Formula; Symmetry; System; Functional; Heat of formation [eV per atom]; experiment
Ge2 Ir3; P-3m1; -; DFT (r2SCAN); -0.19; -
Fe1 Rh2 Ti3; Cmmm; -; DFT (r2SCAN); -0.63; -
Al1 Co1 Cr1 Ir1; F-43m; -; DFT (r2SCAN); -0.45; -
H1 Li1 O1; P4/nmm; -; vdW-DF-cx; -1.56; formation enthalpy -487.2 kJ/mol (tetragonal, 298 K)
W2Zr3C5; R-3m; -; PET-OMat-S (machine-learned potential); -0.49; -
Ba3 P6 Si4; P21/m; -; DFT (r2SCAN); -0.82; -
Ca2PtGa10; I4/mmm; -; DFT (r2SCAN); -0.48; -
Fe2 Ni1 Sn3; Cmmm; -; hybrid DFT (HSE06); -0.03; -
O5 V1 Y2; C2/c; -; r2SCAN+U; -3.40; -
TlReOCl4; C2/m; -; r2SCAN+rVV10; -1.22; -
Cr1 Fe1 O8 Rb4; P21/m; -; r2SCAN+U; -1.74; -
Ba1 Pt1 Si2; Pmmn; -; DFT (r2SCAN); -0.80; -
Ba1 Pt1 S6 Te1; P-31c; -; PET-OMat-S (machine-learned potential); -0.42; -
Y2PtNi; P4/mmm; -; MS-B86bl; -0.76; -
Hf2 N3 Sc2; C2/m; -; DFT (r2SCAN); -1.80; -
I6 Na1 Sc2; P-31c; -; r2SCAN+rVV10; -1.42; -
Ag1 Al1 Si1 Te4; I-4; -; r2SCAN+D4; -0.28; -
LaOSe; Cmce; -; r2SCAN+rVV10; -2.87; -
Mn3.75V1.25SiB2; I4/mcm; substitutionally disordered alloy; DFT (r2SCAN); -0.44; -
Mg1 O3 Zn2; Immm; -; DFT (PBEsol); -1.83; -
Al2 La1 Ni2 Sc1; P-3m1; -; SOGGA; -0.47; -
Co1 Ni2 Y3; Pnma; -; DFT (r2SCAN); -0.22; -
Ni3S2; R32; -; r2SCAN+D3; -0.45; formation enthalpy -202.92 kJ/mol (heazlewoodite, 298.15 K)
F4 Rb1 Y1; P4/mmm; -; PET-MAD-S 1.6 (machine-learned potential); -4.01; -